Simulation summary

We ran DFT (r2SCAN) on MnRhNiAl (110) [F4̄3m] (8.3 Å slab) and found that its work function is 4.66 eV.

When the (001) surface of Zr3Sn [Cmcm] (5.1 Å film) is calculated with DFT (PBEsol), the work function is 4.06 eV.

When Hf₂Ni₄Cu₃ (201̄) [C2/m] (ISPIN = 1) is calculated with DFT (r2SCAN), the work function is 4.24 eV.

We ran DFT (r2SCAN) on Zr₂TiPd₄As₄ (001) [Pm] (terminated by Zr over As and Pd) and found that its work function is 3.65 eV.

When the (101) surface of Mg2Sc2Co [I4/mmm] (12.3 Å film) is calculated with PBEsol+SOC, the work function is 3.07 eV.

When the (100) surface of Ti3PtGa2 [P4/mmm] (ending in PtGa2 over 3 Ti) is calculated with DFT (r2SCAN), the work function is 4.75 eV.

When Nb₆RuPd (100) [Pm3̄] (terminated by Nb over Nb₂Ru) is calculated with DFT (r2SCAN), the work function is 3.90 eV.

When Ca₁₁Bi₁₀ (110) [I4/mmm] (terminated by Ca₂Bi (out of Ca₄Bi) over Ca) is calculated with r2SCAN+rVV10, the work function is 3.49 eV.